crystal  space group  system  theory  remark  result
Ca$_{7}$V$_{3}$N$_{9}$  P2$_{1}$/m, #11  Hf$_{V}$ defect  r²SCAN, against HSE06's band edges  -  acceptor level above the VBM 0.28 eV; depth ΔE of the deepest defect level from the closer of E$_{c}$ and E$_{v}$ 0.28 eV; defect luminescence band maximum 0.59 eV; classical carrier capture barrier ΔE$_{b}$ 0.24 eV
Sr$_{4}$Zn$_{3}$F$_{14}$  P$\bar{6}$2m, #189  holes in the valence band  HSE06 + spin-orbit coupling  The holes are so heavy that they may hop rather than move in bands, which the calculation assumes  Seebeck coefficient α for a doping density of 1e+18/cm³ at room temperature 799 μV K⁻¹; Seebeck coefficient α for a doping density of 1e+19/cm³ at room temperature 601 μV K⁻¹; Seebeck coefficient α for a doping density of 1e+20/cm³ at room temperature 403 μV K⁻¹; Seebeck coefficient α for a doping density of 1e+21/cm³ at room temperature 207 μV K⁻¹
beta-K$_{3}$AlF$_{6}$  -  -  revPBE  -  theoretical energy band gap 6.31 eV
PdCu$_{3}$Ga$_{3}$  P6$_{3}$/m, #176  (0001) surface, 10.4 Å film  LDA (VWN)  -  electronic DOS in a window of about ±0.2 eV centered on the Fermi energy 0.399 states/eV per atom
YNi5Sn2  Immm  -  DFT (r2SCAN)  -  CIELAB lightness L* 75; a* (CIELAB colour) 4; b* value 6; chroma C* 7
YAu$_{2}$Ge$_{2}$  I4/mmm, #139  on the lattice of YPd2Ge2  OFR2  -  theoretical energy band gap 0.00 eV
Li$_{3}$Ba$_{2}$MgBi$_{4}$  P$\bar{4}$m2, #115  -  r²SCAN+rVV10  -  electron occupation of the 5p subshell per barium atom 6.0; centre of gravity of the occupied Ba 5p states with respect to the Fermi energy -14.13 eV; electron occupation of the 6s subshell per bismuth atom 1.8; centre of gravity of the occupied Bi 6s states with respect to the Fermi energy -10.67 eV; electron occupation of the 6p subshell per bismuth atom 4.5; centre of gravity of the occupied Bi 6p states with respect to the Fermi energy -2.17 eV
Pt(Se$_{0.8855}$S$_{0.1145}$)$_{2}$  P$\bar{3}$m1, #164  randomly mixed alloy  r²SCAN+rVV10  -  V/N 21.0 Å³ per atom